Calculated properties

## Ba2CuWO6 in I4/mmm
PBEsol+U results
largest local spin magnetic moment μ_spin: 0.719 μB

## Mn3S2Te in P63mc, using the Mg3S2Te cell parameters
GAM results
largest local spin magnetic moment μ_spin: 4.519 μB

## ThCrS3 in Pnma, (001)-oriented surface, 8.8 Å thick film
HISS results
remark: not the ground state
largest local spin magnetic moment μ_spin: 3.442 μB

## T-phase bismuth ferrite, ε = +2.4% along [110], all other strain components zero
DFT-HSE06 results
largest local spin magnetic moment μ_spin: 4.089 μB
experiment: unstrained BiFeO3 (R3c): ordered moment 3.75 μB (for Fe)